crystal	symmetry	case	functional	result
TiRh<sub>2</sub>	Cmmm, no. 65	-	DFT (r2SCAN)	mean imaginary part of the interband dielectric function from 800 to 2500 nm 39
RhH<sub>2</sub>F<sub>6</sub>	C2/c, no. 15	-	r²SCAN+rVV10	m<sub>h</sub>* (4° from c*) 11 mₑ
SrTa3Au	Pmma	-	DFT (r2SCAN)	ρ 11.94 g/cc; formation energy with respect to competing phases 96 meV/atom; cohesive energy E<sub>c</sub> 6.06 eV/atom; electronic density of states at the Fermi level N(E<sub>F</sub>) 0.97 per eV per atom
V<sub>2</sub>AlC MAX phase	-	-	DFT (r2SCAN)	bulk resistivity times mean free path along the axis where the product is largest 33.0 ×10⁻¹⁶ Ω m²
Ba<sub>2</sub>Ir<sub>3</sub>PdSn<sub>4</sub>	P-4m2, no. 115	-	DFT (r2SCAN)	N_5d(E<sub>F</sub>) of Ba in states/(eV·Ba atom) 0.58; N_5d(E<sub>F</sub>) of Ir in states/(eV·Ir atom) 0.75; N_4d(E<sub>F</sub>) of Pd in states/(eV·Pd atom) 0.30; N_5s(E<sub>F</sub>) of Sn in states/(eV·Sn atom) 0.062; N_5p(E<sub>F</sub>) of Sn in states/(eV·Sn atom) 0.55
Tl2CuInF6	Fm-3m	-	hybrid DFT (HSE06)	calculated direct band gap 2.21 eV; calculated SOC-corrected band gap 2.05 eV; calculated minimum direct band gap with spin-orbit coupling 2.05 eV
CdTe(110) [F-43m] on a GaBO<sub>3</sub>(10-11) [R-3c] substrate	-	-	r²SCAN+rVV10	work of separation 0.18 J/m2; shortest nearest-neighbor distance across the interface 2.02 Å; interface dipole -0.29 eV
thortveitite-type Sc<sub>2</sub>Ge<sub>2</sub>O<sub>7</sub>	-	(110)-oriented surface	DFT (r2SCAN)	surface energy per unit area 1.0 J/m2